Calculated properties

Crystal; Symmetry; Theory; Average Bader volume per Rb atom [Å3]; Average Bader volume per Ca atom [Å3]; Average Bader volume per Zn atom [Å3]; Average Bader volume per O atom [Å3]
Rb2CaZn2O4; C2/m; r²SCAN; 24.2; 11.6; 10.8; 16.1